First-principles data

hybrid DFT (HSE06) gives the (100) surface of Zn4B6O12Se (space group I-43m) (ending in half a plane of B over 2 Zn, from the bulk band edges) a surface electron affinity χ of 2.26 eV.
DFT (r2SCAN) gives a (120)-oriented Pt1 S1 Sn1 surface (space group Pca21, #29) (Pt-terminated, with Sn2S2 beneath, from the bulk band edges) a surface electron affinity χ of 4.53 eV.
r2SCAN+D3(BJ) predicts that a two-dimensional (2D) nanosheet of Al1 P1 S1 Si1 (space group P3m1, #156) (3 layers) (remark: doubtful) has a surface electron affinity χ of 6.12 eV.
hybrid DFT (HSE06) gives a (110)-oriented anti-Ruddlesden-Popper Sr4P2O surface (space group I4/mmm, #139) (terminated by half a plane of Sr, with Sr2P2O beneath, from the bulk band edges) a surface electron affinity χ of 0.44 eV.
hybrid DFT (HSE06) gives a (110)-oriented Cd2 Mg1 Te4 Zn1 surface (space group I-4, #82) (Te-terminated, with MgCd beneath, from the bulk band edges) a surface electron affinity χ of 3.69 eV.
DFT (r2SCAN) predicts that the (110) surface of Cs2TlMnCl6 (space group Fm-3m) (7.5 Å film) has a surface electron affinity χ of 5.55 eV.
hybrid DFT (HSE06) gives a (101)-oriented C3H6KO7P surface (space group P212121, #19) (terminated by H (out of KH), with H (out of HC), HO2 (out of KHO3), KO (out of KHO3), O, C (out of HC), P, C, H, K (out of KH) and H beneath, from the bulk band edges) a surface electron affinity χ of -0.11 eV.
DFT (LDA) gives a sheet of SnPS3 (space group R-3) (2 layers) a surface electron affinity χ of 4.44 eV.
DFT (PBEsol) gives the (110) surface of Zn3S2Se (space group Cmc21) (7.6 Å film) a surface electron affinity χ of 3.56 eV.
DFT (r2SCAN) gives a (001)-oriented aluminium niobate surface (space group P2/c, #13) (4.9 Å film) a surface electron affinity χ of 4.12 eV.
hybrid DFT (HSE06) gives a (001)-oriented P2 Sr1 surface (space group P21/c, #14) (terminated by half a plane of Sr, with P beneath, from the bulk band edges) a surface electron affinity χ of 2.47 eV.
r2SCAN+rVV10 predicts that a (110)-oriented cesium hydrogen sulfide surface (space group I4/m, #87) (terminated by half a plane of Cs2S2, with H beneath, from the bulk band edges) has a surface electron affinity χ of 0.91 eV.
DFT (LDA) gives a sheet of Sn2O3 (space group R-3) (2 layers) a surface electron affinity χ of 2.76 eV.
DFT (r2SCAN) predicts that a (11-20)-oriented B6 Hf1 O18 Sr7 surface (space group R-3, #148) (O-terminated, with half a plane of Sr and Sr beneath, from the bulk band edges) has a surface electron affinity χ of -0.63 eV.
hybrid DFT (HSE06) predicts that the (100) surface of GdScO3 (space group Pnma) (ending in 2 O over GdO, from the bulk band edges) has a surface electron affinity χ of 0.87 eV.
hybrid DFT (HSE06) gives the (210) surface of Cd3BeTe4 (space group P-43m) (ending in half a plane of Cd over Te, Cd (out of CdBe) and Te, from the bulk band edges) a surface electron affinity χ of 3.22 eV.
hybrid DFT (HSE06) gives a (11-20)-oriented As5 Cs3 O9 surface (space group P31m, #157) (terminated by 2 Cs, with 2 O beneath, from the bulk band edges) a surface electron affinity χ of 0.39 eV.
HISS gives a (101)-oriented Au1 Ga1 Se2 surface (space group I-42m, #121) (5.1 Å film) a surface electron affinity χ of 3.82 eV.
hybrid DFT (HSE06) predicts that a (001)-oriented ordered Cd0.25Zn0.75Se surface (space group Amm2, #38) (terminated by half a plane of CdZn, with 2 Se beneath, from the bulk band edges) has a surface electron affinity χ of 3.78 eV.
hybrid DFT (HSE06) gives the (011) surface of LiB13C2 (space group Imma) (ending in Li over 2 B, from the bulk band edges) a surface electron affinity χ of 2.54 eV.
hybrid DFT (HSE06) gives the (010) surface of monoclinic CuNb2O6 (space group P21/c) (ending in half a plane of Cu over O, O, Nb, O, O, Nb, O, O, Cu and O, from the bulk band edges) a surface electron affinity χ of 3.97 eV.
hybrid DFT (HSE06) predicts that a two-dimensional (2D) nanosheet of Bi2 Ge2 Se5 has an electron affinity χ of 4.80 eV.
hybrid DFT (HSE06) gives the (010) surface of GaIrS (space group Pmn21) (ending in S over Ir, from the bulk band edges) a surface electron affinity χ of 5.72 eV.
DFT (r2SCAN) predicts that a (100)-oriented half-Heusler TiRhSb surface (Rh-terminated, with TiSb beneath, from the bulk band edges) has a surface electron affinity χ of 3.50 eV.